First-principles data

[WC] Li4Zn3 [P6/mmm]: unit cell volume (7 atoms) = 104.1 Å³
[r²SCAN] V2NaCsO6 [C2/c, No. 15]: unit cell volume = 668.4 Å³, number of formula units Z = 4
[GGA-PBEsol] Nb2FeZn [P4/mmm]: unit cell volume (Z = 1) = 58.66 Å³, volume per atom = 14.66 Å³
[r2SCAN+rVV10] B1 RbI: unit cell volume = 389.5 Å³, number of atoms in the cell = 8
[r²SCAN] Ti6O [P-31m]: unit cell volume = 106.5 Å³, number of formula units Z = 1
[GGA-PBE] ZrHf3N4 [Pm-3m, No. 221]: unit cell volume (8 atoms) = 94.65 Å³
[GGA-PBEsol] Zn3Cu8Ti5 [Pm-3m, No. 221]: unit cell volume = 211.8 Å³, number of formula units Z = 1
[SCAN] Al2Mo5Ti [P-4m2, No. 115]: unit cell volume (Z = 1) = 121.2 Å³
[PBE+D3(BJ)] Ga2STe2 [R3m, No. 160]: unit cell volume (hexagonal axes, 15 atoms) = 354.7 Å³
[r2SCAN+D4] ScAsTe [Pnma, No. 62]: unit cell volume (12 atoms) = 266.3 Å³
[GGA-PBEsol] In3AlN4 [P-43m, No. 215]: unit cell volume = 112.6 Å³, number of formula units Z = 1
[r²SCAN] Cu3DyS3 [R-3, No. 148]: unit cell volume (hexagonal axes, 42 atoms) = 730.8 Å³